Computed values

Task: estimate the r²SCAN result for CaC2-type C2Lu (space group I4/mmm).
Answer: relative increase in electrical resistivity with temperature at 300 K 0.39 % per K, electrical resistivity at 77 K 2.2 micro-ohm cm, electrical resistivity ρ at 300 K of a 8 nm wire oriented along the most favourable of the three axes 17 micro-ohm cm, electronic mean free path λ at T = 300 K weighted by contribution to the current 7.4 nm, Drude lifetime τ_D at T = 300 K 6.4 fs and carrier thermal conductivity at 300 K according to the Wiedemann–Franz law 53 W m-1 K-1

Task: estimate the r²SCAN result for C4Ta3Ti (space group Pm-3m).
Answer: relative increase in electrical resistivity with temperature at 300 K 0.42 % per K, electrical resistivity at 77 K 2.0 micro-ohm cm, electrical resistivity ρ at 300 K of a 8 nm wire oriented along the most favourable of the three axes 21 micro-ohm cm, electronic mean free path λ at T = 300 K weighted by contribution to the current 5.2 nm, Drude lifetime τ_D at T = 300 K 5.8 fs and carrier thermal conductivity at 300 K according to the Wiedemann–Franz law 46 W m-1 K-1

Q: What does r²SCAN give for BiIn3Te2 (space group I4/mmm)?
A: The relative increase in electrical resistivity with temperature at 300 K is 0.34 % per K, the electrical resistivity at 77 K is 5.4 micro-ohm cm, the electrical resistivity ρ at 300 K of a 8 nm wire oriented along the most favourable of the three axes is 36 micro-ohm cm, the electronic mean free path λ at T = 300 K weighted by contribution to the current is 7.6 nm, the Drude lifetime τ_D at T = 300 K is 6.3 fs and the carrier thermal conductivity at 300 K according to the Wiedemann–Franz law is 30 W m-1 K-1.

Task: estimate the PBEsol+SOC result for B2Ir3Y (space group P6/mmm).
Answer: relative increase in electrical resistivity with temperature at 300 K 0.36 % per K, electrical resistivity at 77 K 10 micro-ohm cm, electrical resistivity ρ at 300 K of a 8 nm wire oriented along the most favourable of the three axes 31 micro-ohm cm, electronic mean free path λ at T = 300 K weighted by contribution to the current 3.9 nm, Drude lifetime τ_D at T = 300 K 5.7 fs and carrier thermal conductivity at 300 K according to the Wiedemann–Franz law 14 W m-1 K-1

Task: estimate the r²SCAN result for AlC2Ta3 MAX phase.
Answer: relative increase in electrical resistivity with temperature at 300 K 0.41 % per K, electrical resistivity at 77 K 3.6 micro-ohm cm, electrical resistivity ρ at 300 K of a 8 nm wire oriented along the most favourable of the three axes 94 micro-ohm cm, electronic mean free path λ at T = 300 K weighted by contribution to the current 32 nm, Drude lifetime τ_D at T = 300 K 64 fs and carrier thermal conductivity at 300 K according to the Wiedemann–Franz law 28 W m-1 K-1

Q: What does r²SCAN give for AgInLi2 (space group F-43m)?
A: The relative increase in electrical resistivity with temperature at 300 K is 0.37 % per K, the electrical resistivity at 77 K is 1.4 micro-ohm cm, the electrical resistivity ρ at 300 K of a 8 nm wire oriented along the most favourable of the three axes is 20 micro-ohm cm, the electronic mean free path λ at T = 300 K weighted by contribution to the current is 13 nm, the Drude lifetime τ_D at T = 300 K is 11 fs and the carrier thermal conductivity at 300 K according to the Wiedemann–Franz law is 92 W m-1 K-1.

Task: estimate the r²SCAN result for BaPt (space group P63/mmc).
Answer: relative increase in electrical resistivity with temperature at 300 K 0.34 % per K, electrical resistivity at 77 K 6.4 micro-ohm cm, electrical resistivity ρ at 300 K of a 8 nm wire oriented along the most favourable of the three axes 61 micro-ohm cm, electronic mean free path λ at T = 300 K weighted by contribution to the current 19 nm, Drude lifetime τ_D at T = 300 K 32 fs and carrier thermal conductivity at 300 K according to the Wiedemann–Franz law 26 W m-1 K-1

Q: What does r²SCAN give for Pt2Sn3 (space group P63/mmc)?
A: The relative increase in electrical resistivity with temperature at 300 K is 0.34 % per K, the electrical resistivity at 77 K is 3.2 micro-ohm cm, the electrical resistivity ρ at 300 K of a 8 nm wire oriented along the most favourable of the three axes is 26 micro-ohm cm, the electronic mean free path λ at T = 300 K weighted by contribution to the current is 11 nm, the Drude lifetime τ_D at T = 300 K is 10 fs and the carrier thermal conductivity at 300 K according to the Wiedemann–Franz law is 49 W m-1 K-1.

Q: What does PBEsol+SOC give for Nb2CTeS (space group P3m1)?
A: The relative increase in electrical resistivity with temperature at 300 K is 0.38 % per K, the electrical resistivity at 77 K is 13 micro-ohm cm, the electrical resistivity ρ at 300 K of a 8 nm wire oriented along the most favourable of the three axes is 130 micro-ohm cm, the electronic mean free path λ at T = 300 K weighted by contribution to the current is 7.9 nm, the Drude lifetime τ_D at T = 300 K is 21 fs and the carrier thermal conductivity at 300 K according to the Wiedemann–Franz law is 7.2 W m-1 K-1.

Task: estimate the r²SCAN result for N4O2Zr9 (space group P-3c1).
Answer: relative increase in electrical resistivity with temperature at 300 K 0.41 % per K, electrical resistivity at 77 K 6.4 micro-ohm cm, electrical resistivity ρ at 300 K of a 8 nm wire oriented along the most favourable of the three axes 62 micro-ohm cm, electronic mean free path λ at T = 300 K weighted by contribution to the current 3.9 nm, Drude lifetime τ_D at T = 300 K 10 fs and carrier thermal conductivity at 300 K according to the Wiedemann–Franz law 12 W m-1 K-1